Formula & Symmetry & Method & Remark & ΔHf [eV/atom] \\
\hline
CrFCl2 & Immm & SCAN & doubtful: it includes the strain energy of another functional's geometry & -2.10 \\